Formula	Space group	Functional	Heat of formation [eV atom⁻¹]
As2 Cd2 O7	C2/c, no. 15	r²SCAN	-1.42